Tl2ScInF6 (space group R-3)
functional: DFT-HSE06
calculated band gap Eg: 3.43 eV